{"compound": "HfIr3/3C-SiC(100)", "method": "r2SCAN", "interface energy E_int [J m⁻²]": 1.83}
{"compound": "Y2ScSbO7", "space_group": "Imma, no. 74", "method": "r2SCAN", "44 component of the elastic stiffness tensor in Voigt notation [GPa]": 104, "55 component of the elastic stiffness tensor in Voigt notation [GPa]": 94.3, "66 component of the elastic stiffness tensor in Voigt notation [GPa]": 112}
{"compound": "Si(110) (Fd-3m) covered by Sr2B2O5(100) (P2_1/c), coincidence cell 2", "method": "r2SCAN+rVV10", "interfacial work of separation [J m⁻²]": 1.18, "smallest cross-interface atomic separation [angstrom]": 1.72, "interface dipole potential [eV]": -3.13}
{"compound": "AlB2-type ZrB2", "space_group": "P6/mmm, no. 191", "method": "r2SCAN", "average linear thermal expansion coefficient at 100 K [ppm/°C]": 1.3, "average linear thermal expansion coefficient at 200 K [ppm/°C]": 3.5, "average linear thermal expansion coefficient at 300 K [ppm/°C]": 5.0, "average linear thermal expansion coefficient at 400 K [ppm/°C]": 6.0, "average linear thermal expansion coefficient at 500 K [ppm/°C]": 6.5, "average linear thermal expansion coefficient at 700 K [ppm/°C]": 7.1, "experiment": "linear thermal expansion coefficient = 5.9 10⁻⁶/K (AlB2 type (C32), ceramic)"}